Simulation summary

MnSb2O6 (space group P321) by r2SCAN+U → unit cell volume (27 atoms) 320.8 Å³
MoCuSi2 (space group Immm) by r²SCAN → unit cell volume 104.4 Å³, number of atoms in the cell 8, volume per atom 13.05 Å³
hcp Ag by PBE+D4 → unit cell volume 34.09 Å³, number of atoms in the cell 2, volume per atom 17.04 Å³
CuTe2I (space group P21/c) by r2SCAN+rVV10 → unit cell volume (Z = 4) 527.0 Å³
In7AlAs8 (space group Pmm2) by MS2 → unit cell volume 440.7 Å³, number of atoms in the cell 16
Zn4Te2SSe (space group P1) by GGA-PBEsol → unit cell volume 578.5 Å³, number of formula units Z 3
SnGeSi (space group C2/m) by GGA-PBEsol → unit cell volume 304.0 Å³, number of atoms in the cell 12
CaTiS3 (space group I4/mcm) by GGA-PBEsol → unit cell volume 388.9 Å³, number of formula units Z 4, volume per atom 19.44 Å³